Calculated properties

With r²SCAN, we obtain for Hf2Tl2C (P6_3/mmc) a conventional cell volume of 198.8 Å³, a number of atoms in the cell of 10 and a volume per atom of 19.88 Å³.